Simulation summary

Rb2MnSe2 (space group Ibam, No. 72) by r²SCAN → magnetic ordering temperature in the mean-field approximation 589 K, Weiss constant θ -608 K
Cd3Sn2Se2Te3 (space group C2/m, No. 12) by PBEsol → average DOS within approximately ±0.2 eV of the Fermi level 0.171 states/eV per atom, VRH shear modulus G 22.30 GPa, E_Hill 58.45 GPa, νH 0.310, longitudinal acoustic velocity (polycrystalline average) 3.418 km s⁻¹, vt (polycrystal) 1.792 km s⁻¹
TiZn2In (space group P4/mmm, No. 123) by r²SCAN → Ti-site Vzz -0.34 ×10²¹ V/m², EFG asymmetry parameter η at the Ti site 0.00, Ti quadrupolar coupling magnitude 2.02 MHz, highest-frequency Ti NQR line 0.433 MHz, Zn-site Vzz 4.55 ×10²¹ V/m², EFG asymmetry parameter η at the Zn site 0.13
Li3Rh2Al4 (space group P-3m1, No. 164) by r²SCAN → width of the photon-energy range with hyperbolic dispersion 0.00 eV, average interband ε₂ between 800 and 2500 nm 25
TiRuRhIr (space group Pmmm, No. 47) by r²SCAN → wavelength of the reflectance dip 720 nm, reflectivity at the dip 60 %
ordered Cs1.5Na0.5USe3 (space group C2/m, No. 12) by r2SCAN+rVV10 → formation energy per atom -1.59 eV per atom
Y2TeSe2 (space group Immm, No. 71), Dy_{Y} by r2SCAN+rVV10 with HSE06 band edges → number of unpaired spins in the +1 charge state (4f electrons not counted) 1, number of unpaired spins in the 0 charge state (4f electrons not counted) 0.00
Ti2AlN (space group P63/mmc), neutral Al vacancy, Al-rich by r²SCAN → E_f (unrelaxed) 3.31 eV
BaSr3Ni (space group Pm-3m, No. 221) by r²SCAN → Js 0.019 T, spin polarization P at the Fermi energy -51 %
amorphous S58As32Ge10 by r2SCAN+rVV10 (remark: a learned potential made the glass) → specific heat capacity in the harmonic approximation at 100 K 0.272 J/g·K, specific heat capacity in the harmonic approximation at 150 K 0.353 J/g·K, specific heat capacity in the harmonic approximation at 200 K 0.402 J/g·K, specific heat capacity in the harmonic approximation at 250 K 0.431 J/g·K, specific heat capacity in the harmonic approximation at room temperature 0.450 J/g·K, specific heat capacity in the harmonic approximation at 400 K 0.471 J/g·K
K3AsS3 (space group P213, No. 198) by r2SCAN and r2SCAN+rVV10 (remark: signs depend on the cell's orientation) → electro-optical coefficient r41 0.52 pm/V
Zn2MnTaO6 (space group P1, No. 1) by r2SCAN+U → electron occupation of the 2p subshell per oxygen atom 5.1, normalized first moment of the occupied O 2p projected density of states about the VBM -3.36 eV
CaSi7N10 (space group Pc, No. 7) by r2SCAN+rVV10 → rigidity modulus 96 GPa, Young's modulus 241 GPa
Ca2BiZnO5 (space group Cmc21, No. 36) by r²SCAN → energy separation to the next valence band of the same spin 0.00 eV
ZrO2 (space group Pbca, No. 61) by r2SCAN shifted to the HSE06 gap → long-wavelength refractive index 2.02, ε∞ 4.09, real part of the complex refractive index at 589 nm 2.06, Δn(λ → ∞) 0.021, Δn at 589 nm 0.025, Abbe coefficient 38 [expt.: ZrO2 (baddeleyite, P21/c): size of the birefringence = 0.07 (single crystal, at 589 nm); ZrO2 (phase not stated): refractive index = 2.2 (average index), electronic permittivity = 4.8 (from refractive index squared)]
Sr2(CN2)F2 (space group P-3m1, No. 164), p-type transport by r2SCAN with spin–orbit coupling (remark: The holes are so heavy that they may hop rather than move in bands, which the calculation assumes) → (PF/τ)_max (300 K) 11 ×10¹⁰ W/(m K² s), (PF/τ)_max (600 K) 12 ×10¹⁰ W/(m K² s), (PF/τ)_max (900 K) 11 ×10¹⁰ W/(m K² s)
CdZn4Te4S (space group Imm2), electrons by HSE06 with spin–orbit coupling → S at carrier concentration 1e+18 cm⁻³ and T = 600 K -329 uV/K, S at carrier concentration 1e+19 cm⁻³ and T = 600 K -150 uV/K, S at carrier concentration 1e+20 cm⁻³ and T = 600 K -54 uV/K
Ba2Sb2Te (space group I4/mmm, No. 139) by HSE06 → theoretical band gap with SOC 0.00 eV
Ba2CaSnSe4 (space group P2/m, No. 10), n-type conduction by r2SCAN with spin–orbit coupling → S at carrier concentration 1e+18 cm⁻³ and T = 600 K -598 uV/K, S at carrier concentration 1e+19 cm⁻³ and T = 600 K -401 uV/K, S at carrier concentration 1e+20 cm⁻³ and T = 600 K -214 uV/K, S at carrier concentration 1e+21 cm⁻³ and T = 600 K -76 uV/K
Zr3WFe8 (space group R3m, No. 160) by r²SCAN → W-projected spin moment magnitude from a calculation with spin-orbit coupling 0.21 Bohr magnetons, total spin magnetic moment with spin-orbit coupling 16.46 μB per formula unit
amorphous Si0.63Al0.21Y0.1B0.06OxNy (N/(N+O) = 0.46) by r²SCAN (remark: a learned potential made the glass) → DC dielectric constant 7.512
RhCoAl2 (space group Fm-3m, No. 225) by r²SCAN → V/N 12.3 Å3/atom
Y2Sn5 (space group Pmmn, No. 59) by r²SCAN → ρλ figure of merit along the worst transport axis 53.9 ×10⁻¹⁶ Ω m²
ordered Mg1.4Zn1.6InNS3 (space group Pmc21, No. 26) by r²SCAN → density ρ 3.90 g/cm^3, E_compound − E_competing phases 48 meV/atom, E_coh per atom 3.56 eV per atom
YMn4C4 (space group I4/m, No. 87), (100)-oriented surface by r²SCAN → specific surface energy 1.94 J/m^2
KTl2LaS3 (space group P21/m, No. 11) by HSE06 → theoretical minimum direct band gap 2.40 eV
chalcopyrite BeSiN2 (space group I-42d), V on Be's site, in the growth that favours it most by r2SCAN with HSE06 band edges → defect formation energy at the valence band maximum (q = +3) -3.10 eV, defect formation energy at the valence band maximum (q = +2) -2.36 eV, defect formation energy at the valence band maximum (q = 0) 3.50 eV, defect formation energy at the valence band maximum (q = -1) 8.38 eV, defect formation energy at the valence band maximum (q = -2) 13.97 eV
ScV2B6 (space group P63/mmc) by RPA@r2SCAN → relative energy taking the P6/mmm atomic ordering with 50% unlike-species pairs as zero -8.614 meV/atom
Mg2V2O7 (space group P-1), interstitial V by r2SCAN with HSE06 band edges (remark: further charges may be stable) → (+5/+4) defect level above the top of the valence band 1.10 eV, (+5/+4) defect level below the bottom of the conduction band 3.22 eV, (+4/+3) defect level above the top of the valence band 1.65 eV, (+4/+3) defect level below the bottom of the conduction band 2.67 eV, (+3/+2) defect level above the top of the valence band 2.12 eV, (+3/+2) defect level below the bottom of the conduction band 2.19 eV
BaMgB2O5 (space group C2, No. 5), +1% biaxial strain in the (100) plane by PBEsol → lowest zone-center optical phonon frequency (negative if imaginary) 99.48 cm⁻¹
chalcopyrite AgAlTe2, Si_{Al} by DD-RSH-CAM (remark: further charges may be stable) → (+1/-1) defect level above the top of the valence band 1.60 eV, (+1/-1) defect level below the bottom of the conduction band 0.89 eV
ordered Cs0.5Na0.5Br (space group P4/nmm, No. 129), -0.75% biaxial strain in the (001) plane by HSE06 → lattice strain perpendicular to the (001) planes 0.289 %